[DFT-LDA] Zr2AsTe2 [R-3m]: unit cell volume (hexagonal axes, 15 atoms) = 363.9 Å³
[DFT (PBEsol)] CoWP [Pnma]: unit cell volume (12 atoms) = 142.3 Å³
[AM05] SnGeO4 [Cmmm]: unit cell volume = 133.4 Å³, number of atoms in the cell = 12
[HSE06 hybrid DFT] LiZrIrSi [F-43m]: unit cell volume (16 atoms) = 233.8 Å³
[r2SCAN meta-GGA] MgIn2SiN4 [I-42m]: unit cell volume = 207.0 Å³, number of formula units Z = 2, volume per atom = 12.94 Å³
[r2SCAN meta-GGA] AcCuGa6 [P4/mmm]: unit cell volume = 153.7 Å³, number of formula units Z = 1, volume per atom = 19.21 Å³
[r2SCANh] Ag16Cu8OsO4(PO4)7 [P1]: unit cell volume = 825.0 Å³, number of formula units Z = 1, volume per atom = 12.89 Å³
[SevenNet-0 (machine-learned potential)] Ba2TiNbO6 [P4/mmm]: unit cell volume = 137.8 Å³, number of atoms in the cell = 10
[r2SCAN meta-GGA] TaRhCu2 [I4/mmm]: unit cell volume (8 atoms) = 108.9 Å³, volume per atom = 13.62 Å³
[HSE06 hybrid DFT] NaYbSe2 [P6_3/mmc]: unit cell volume = 200.5 Å³, number of atoms in the cell = 8, volume per atom = 25.07 Å³
[HISS+SOC] Al3PSb2 [P3m1]: unit cell volume = 155.5 Å³, number of formula units Z = 1
[MACE-MPA-0 (machine-learned potential)] Cr5Al6 [Immm] (remark: not the ground state): unit cell volume (22 atoms) = 321.6 Å³, volume per atom = 14.62 Å³
[MACE-MPA-0 (machine-learned potential)] Zn8Se2Te3S3 [Pm]: unit cell volume (16 atoms) = 392.9 Å³
[r2SCAN meta-GGA] Au2InSb2 [P6_3/mmc]: unit cell volume = 245.2 Å³, number of atoms in the cell = 10
[SCAN] zinc-blende SnC [F-43m]: unit cell volume (8 atoms) = 129.5 Å³
[r2SCAN+U] V3O5 [P-1]: unit cell volume = 164.8 Å³, number of atoms in the cell = 16